First-principles data

| Compound | Symmetry | System | Theory | Result |
|---|---|---|---|---|
| Ga3AlP3As | Amm2, #38 | - | M08-HX | calculated band gap 3.91 eV |
| Cs6SI2Br2 | C2/m, #12 | - | r2SCAN+rVV10 | calculated band gap 2.04 eV |
| IrPTe | Pbca, #61 | O_P, at the defect's most favorable μ limit | r2SCAN with HSE06 band edges | formation energy with Fermi level in mid gap 2.74 eV |
| Al2Ti7O15 | C2/m, #12 | (001) slab, terminated by a half-occupied layer of O, with 2 O beneath | r²SCAN | moment within spheres of topmost atoms (Ti) 0.35 μB |